Simulation summary

Tl2ReBr6 [C2/m] by SCAN (remark: not the ground state) → net magnetic moment 3.00 μB per formula unit
K3HS2O8 [C2/c] by r²SCAN → net magnetic moment 0.00 μB per formula unit